First-principles data

[r2SCAN meta-GGA] LuFe2Si2 [I4/mmm]: colour CIELAB (L*) = 74, colour CIELAB (a*) = -2, colour CIELAB (b*) = 7, colour CIELAB (C*) = 7
[r2SCAN meta-GGA] FeSb2 [Pnnm], (110) surface, ending in Sb over Sb and 2 Fe: moment within spheres of topmost atoms (Fe) = 2.58 μB
[r2SCAN meta-GGA] SrMgPt2Ga4 [Amm2]: shear modulus = 35.0 GPa, Young's modulus = 91.2 GPa, Poisson ratio = 0.30, density = 8.59 g/cm³, hydrostatic bulk modulus = 74.2 GPa, universal anisotropy index = 0.98
[r2SCAN meta-GGA] Ba2ZrTiO6 [Fm-3m], -0.75% uniaxial strain along [111]: lattice constant a = 8.180 Å, density = 6.186 g/cm³, mean distance to the nearest neighbour = 2.176 Å, shortest distance from Zr to its first shell of neighbours = 2.105 Å, longest distance from Zr to its first shell of neighbours = 2.105 Å, mean transverse strain = 0.182 %
[r2SCAN meta-GGA] Sr5VSb4 [Cmc21] (remark: the magnetic order is undecided): net moment = 0.3 μB/atom
[r2SCAN meta-GGA] Ta4AlW5 [P4/mmm]: lattice constant a = 3.278 Å, lattice constant c = 15.39 Å, density = 16.77 g/cm³, mean distance to the nearest neighbour = 2.769 Å, shortest distance from W to its first shell of neighbours = 2.685 Å, longest distance from W to its first shell of neighbours = 3.278 Å
[r2SCAN meta-GGA] MgCdTe2 [Pmc21]: volume = 34 Å³/atom
[r2SCAN meta-GGA] Ba5Au3 [I4/mcm]: states at Fermi level with spin-orbit coupling = 0.71 per eV per atom
[r2SCAN meta-GGA] Cu2ZrTe2S [C2/m], for T = 300 K: cubic forces at classical thermal displacements percent of harmonic = 21, four phonon percent of heat carrying phonons scattering = 7, tunnelling percent of conductivity = 3
[r2SCAN meta-GGA] VNiPd2 [I4/mmm]: plasma frequency = 3.74 eV, rms Fermi velocity = 2.94 ×10⁵ m/s, resistivity times mean free path = 11.4 ×10⁻¹⁶ Ω m², lowest plasma frequency = 2.90 eV, highest plasma frequency = 4.10 eV, resistivity times mean free path along best axis = 9.41 ×10⁻¹⁶ Ω m²
[r2SCAN meta-GGA] MnZrS3 [P21/m]: distance to the next valence band of its spin = 0.15 eV
[r2SCAN+U] CaTi3O(PO4)3 [P21/m]: mean Bader basin volume (Ca) = 12.6 Å³, mean Bader basin volume (Ti) = 8.7 Å³, mean Bader basin volume (P) = 2.8 Å³, mean Bader basin volume (O) = 15.5 Å³